Computed values

formula & space group & method & remark & result \\
\hline
ScPS4 & P21/c & r2SCAN & - & net moment per formula unit 0.00 μB \\
RbC8I & Imm2 & rev-vdW-DF2 & - & net magnetic moment 0.00 μB per formula unit \\
ScZr2Au3 & Cmmm & r2SCAN & - & total magnetic moment 1.33 μB/formula unit \\
Ti5NiBPb2 & Amm2 & PBE & another spin order may be lower & net magnetic moment 2.11 μB per formula unit \\